{"compound": "rhombohedral MoSeTe", "space_group": "No. 160", "method": "vdW-DF-cx", "remark": "without LO-TO splitting", "highest Γ-point phonon frequency [1/cm]": 317}